Computed values

orthorhombic CaPtN in Pmmm, no. 47; r²SCAN+rVV10; total solar absorptance of a smooth, flat surface: 46 %; plasmonic quality factor −ε1/ε2 at 633 nm: 0.12; reflectance at 633 nm: 46 %; 633 nm reflectivity contrast between light polarizations: 67 points